{"formula": "Ti(PO4)F", "sg": "No. 15", "case": "holes", "xc": "r2SCAN + spin-orbit coupling", "peak relaxation-time-normalized power factor at room temperature [×10¹⁰ W/(m K² s)]": 16, "peak relaxation-time-normalized power factor at 600 K [×10¹⁰ W/(m K² s)]": 23, "peak relaxation-time-normalized power factor at 900 K [×10¹⁰ W/(m K² s)]": 26}
{"formula": "Ag2ZnO4", "sg": "No. 88", "case": "electrons", "xc": "HSE06 + spin-orbit coupling", "peak relaxation-time-normalized power factor at room temperature [×10¹⁰ W/(m K² s)]": 26, "peak relaxation-time-normalized power factor at 600 K [×10¹⁰ W/(m K² s)]": 35, "peak relaxation-time-normalized power factor at 900 K [×10¹⁰ W/(m K² s)]": 37}
{"formula": "BiTeI", "sg": "P3m1", "case": "holes", "xc": "HSE06 + spin-orbit coupling", "(S²σ/τ)_max at room temperature subject to abs(S) ≥ 100 μV/K [×10¹⁰ W/(m K² s)]": 3.5, "(S²σ/τ)_max at T = 600 K subject to abs(S) ≥ 100 μV/K [×10¹⁰ W/(m K² s)]": 20}
{"formula": "antifluorite Rb2S", "case": "electrons", "xc": "HSE06 + spin-orbit coupling", "peak relaxation-time-normalized power factor at room temperature [×10¹⁰ W/(m K² s)]": 2.5, "peak relaxation-time-normalized power factor at 600 K [×10¹⁰ W/(m K² s)]": 6.9, "peak relaxation-time-normalized power factor at 900 K [×10¹⁰ W/(m K² s)]": 12}
{"formula": "La2ScInO6", "sg": "No. 14", "case": "electrons", "xc": "r2SCAN + spin-orbit coupling", "peak relaxation-time-normalized power factor at room temperature [×10¹⁰ W/(m K² s)]": 9.1, "peak relaxation-time-normalized power factor at 600 K [×10¹⁰ W/(m K² s)]": 13, "peak relaxation-time-normalized power factor at 900 K [×10¹⁰ W/(m K² s)]": 13}
{"formula": "LaBi", "sg": "No. 225", "case": "holes", "xc": "HSE06 + spin-orbit coupling", "peak relaxation-time-normalized power factor at room temperature [×10¹⁰ W/(m K² s)]": 3.7, "peak relaxation-time-normalized power factor at 600 K [×10¹⁰ W/(m K² s)]": 9.5, "peak relaxation-time-normalized power factor at 900 K [×10¹⁰ W/(m K² s)]": 14}
{"formula": "Ag2HgSiTe4", "sg": "I-42m", "case": "electrons", "xc": "r2SCAN + spin-orbit coupling", "remark": "The undoped crystal's own electrons and holes change the coefficient by 10 μV/K or more up to 10¹⁹ per cm³ at 600 K and up to 10¹⁹ at 900 K, and the second set's often at heavier doping and lower temperature too. Those values hang on the gap, and on giving electrons and holes the same relaxation time. r2SCAN usually makes a gap too narrow. HSE06 gives these bands a gap of 0.48 eV", "(S²σ/τ)_max at room temperature subject to abs(S) ≥ 100 μV/K [×10¹⁰ W/(m K² s)]": 3.6, "(S²σ/τ)_max at T = 600 K subject to abs(S) ≥ 100 μV/K [×10¹⁰ W/(m K² s)]": 13}
{"formula": "Cu2HgSnTe2S2", "sg": "No. 5", "case": "electrons", "xc": "HSE06 + spin-orbit coupling", "(S²σ/τ)_max at room temperature subject to abs(S) ≥ 100 μV/K [×10¹⁰ W/(m K² s)]": 1.1, "(S²σ/τ)_max at T = 600 K subject to abs(S) ≥ 100 μV/K [×10¹⁰ W/(m K² s)]": 10}
{"formula": "LaAs2P3", "sg": "No. 11", "case": "electrons", "xc": "r2SCAN + spin-orbit coupling", "remark": "The undoped crystal's own electrons and holes change the coefficient by 10 μV/K or more up to 10²⁰ per cm³ at 300 K, up to 10²⁰ at 600 K and up to 10²⁰ at 900 K, and the second set's often at heavier doping and lower temperature too. Those values, of which some even have their sign reversed, hang on the overlap, and on giving electrons and holes the same relaxation time. r2SCAN can close a real gap. HSE06 gives these bands a gap of 0.09 eV", "peak relaxation-time-normalized power factor at room temperature [×10¹⁰ W/(m K² s)]": 5.8, "peak relaxation-time-normalized power factor at 600 K [×10¹⁰ W/(m K² s)]": 16, "peak relaxation-time-normalized power factor at 900 K [×10¹⁰ W/(m K² s)]": 27}
{"formula": "La2ZnSnS5", "sg": "No. 36", "case": "holes", "xc": "HSE06 + spin-orbit coupling", "peak relaxation-time-normalized power factor at room temperature [×10¹⁰ W/(m K² s)]": 7.7, "peak relaxation-time-normalized power factor at 600 K [×10¹⁰ W/(m K² s)]": 21, "peak relaxation-time-normalized power factor at 900 K [×10¹⁰ W/(m K² s)]": 29}
{"formula": "BiAsSe3", "sg": "P21/m", "case": "electrons", "xc": "HSE06 + spin-orbit coupling", "peak relaxation-time-normalized power factor at room temperature [×10¹⁰ W/(m K² s)]": 3.9, "peak relaxation-time-normalized power factor at 600 K [×10¹⁰ W/(m K² s)]": 12, "peak relaxation-time-normalized power factor at 900 K [×10¹⁰ W/(m K² s)]": 22}
{"formula": "Ag2HgGeTe2S2", "sg": "No. 5", "case": "electrons", "xc": "HSE06 + spin-orbit coupling", "(S²σ/τ)_max at room temperature subject to abs(S) ≥ 100 μV/K [×10¹⁰ W/(m K² s)]": 1.3, "(S²σ/τ)_max at T = 600 K subject to abs(S) ≥ 100 μV/K [×10¹⁰ W/(m K² s)]": 4.0}